Calculated properties

Crystal	Space group	Case	Functional	Remark	Result
Mo3CAs	Cmcm	+1.5% biaxial strain in the (001) plane	r2SCAN	-	volume 14 Å³ per atom
CuSn2Sb	R3m	-	PET-OMAD-S (machine-learned potential)	-	lowest optical phonon at the zone centre (negative if imaginary) 79.14 cm⁻¹
IrSn	P-3m1, no. 164	point defect Fe_Sn, 1 out of 18	r2SCAN	doubtful	net spin moment of the cell 4.32 μB
FSTb	P4/nmm, no. 129	point defect Mg_Tb, in the growth limit that most favours this defect	r2SCAN with HSE06 band edges	further charges may be stable	formation energy with Fermi level at valence band top (charge 0) 1.87 eV; formation energy with Fermi level at valence band top (charge -1) 2.32 eV
Pd2NiGa	Fm-3m	-	r2SCAN	-	electrons per atom (filled shells, Ga 4p) 2.2; band centre from the Fermi level (filled shells, Ga 4p) -4.04 eV
AlCu2Pd	F-43m, no. 216	-	PET-OMat-S (machine-learned potential)	without LO-TO splitting	highest zone-center phonon 270 cm⁻¹
PdAu2Sn4	R-3m	-	r2SCAN	-	reflectance (450 nm) 70 %; reflectance (550 nm) 72 %; reflectance (633 nm) 70 %; reflectance (650 nm) 70 %
Ni6P5Sc2	I4/mmm, no. 139	-	r2SCAN	-	nearest neighbours (Ni–P) 2.20 Å; nearest neighbours (P–P) 2.20 Å; nearest neighbours (Sc–P) 2.85 Å
GaMg2Ru	P6_3/mmc, no. 194	-	r2SCAN	-	theoretical band gap 0.0 eV
CaSb2SrZn	Cmc2_1, no. 36	-	r2SCAN+rVV10 and r2SCAN	-	strongest infrared line 163 cm-1; strongest infrared line's intensity 278 km/mol; total infrared intensity 1119 km/mol; highest polar longitudinal frequency 243 cm-1
NiTi2	I4/mcm, no. 140	-	r2SCAN	-	largest spin moment within a sphere 0.62 μB; mean spin splitting in the top 1 eV of filled states 0.066 eV; mean spin splitting in the bottom 1 eV of empty states 0.078 eV; largest spin polarisation of a current 20 %
AlAs2Ga2N	P3m1, no. 156	-	PET-OMAD-S (machine-learned potential)	-	elastic constant C44 34.51 GPa; Poisson's ratio (Hill average) 0.318; Vickers hardness (empirical estimate) 5.095 GPa; longitudinal speed of sound in a polycrystal 5.099 km/s; transverse speed of sound in a polycrystal 2.632 km/s; elastic Debye temperature 330.1 K
HfO2(010) (Pbca) covered by MAX-phase Ti2GaN(0001)	-	-	r2SCAN+rVV10	-	shortest distance across 1.99 Å
Nb10NiRe	I4/mmm, no. 139	-	HSE06	-	density of states within about 0.4 eV of the Fermi level 0.764 states/eV per atom
RuCo2Ni2Al5	Amm2	(010) surface, 4.0 Å film	r2SCAN	-	density of states within about 0.2 eV of the Fermi level 0.623 states/eV per atom; spin polarisation near the Fermi level -22.01 %; largest spin moment on one atom 1.660 μB
AlGa4Sb5	R3m, no. 160	point defect Va_Al	r2SCAN+rVV10 with HSE06 band edges	-	transition level above valence band (+1/0) 0.02 eV; transition level below conduction band (+1/0) 0.95 eV; transition level above valence band (0/-1) 0.02 eV; transition level below conduction band (0/-1) 0.94 eV; transition level above valence band (-1/-2) 0.20 eV; transition level below conduction band (-1/-2) 0.76 eV
Ni0.41Cu0.24Al0.23P0.12 amorphous alloy	-	-	r2SCAN	a learned potential made the glass; this method failed its lab check	total thermal conductivity (600 K) 10.6 W/(m K)
scandium oxysulfide	P-3m1, no. 164	-	PBEsol	-	bulk modulus 149 GPa
MoSe4Ta	P-6m2, no. 187	-	HSE06	-	sizes of the largest moments within atomic spheres (Ta) 0.36 μB
Sc3HfCu2	P4mm	-	r2SCAN	-	field gradient Vzz (Hf) 5.09 ×10²¹ V/m²; field gradient's asymmetry (Hf) 0.00; quadrupole coupling size (Hf) 415 MHz; highest NQR line (Hf) 88.9 MHz
tetragonal silver indium sulfide	-	n-type carriers	r2SCAN with spin–orbit coupling	The undoped crystal's own electrons and holes change the coefficient by 10 μV/K or more up to 10¹⁸ per cm³ at 900 K, and the second set's often at heavier doping and lower temperature too. Those values hang on the gap, and on giving electrons and holes the same relaxation time. r2SCAN usually makes a gap too narrow. HSE06 gives these bands a gap of 1.48 eV	Seebeck coefficient at 900 K (doping 1e+18 per cm³) -380 μV/K; Seebeck coefficient at 900 K (doping 1e+19 per cm³) -209 μV/K; Seebeck coefficient at 900 K (doping 1e+20 per cm³) -78 μV/K
Pd2Pt2Zn	Immm, no. 71	-	PBEsol	-	lowest optical phonon at the zone centre (negative if imaginary) 57.09 cm⁻¹
tetragonal zirconia	-	H diffusing interstitially, +1 charge state	RPA+ on r2SCAN's orbitals	this method missed its lab check	migration barrier (in all three dimensions) 0.37 eV
Mo4Ta5V	P4/mmm, no. 123	-	r2SCAN	-	states at the Fermi level 0.75 per eV per atom